Computed values

r2SCAN meta-GGA run on tetragonal CuGa4Pd3Y2 (space group P-4m2) finished: lightness (L*) = 83, color coordinate a* = 2, colour coordinate b* = 17, metric chroma C*ab = 17